Calculated properties

We ran PBEsol on ZnIn2Te4 (space group I-4) and found that its unit cell volume is 458.6 Å³ and its number of formula units Z is 2.

When MgMo<sub>2</sub>Au<sub>3</sub> (space group P4/mmm, no. 123) is calculated with r2SCAN+SOC, the unit cell volume (Z = 1) is 97.84 Å³ and the volume per atom is 16.31 Å³.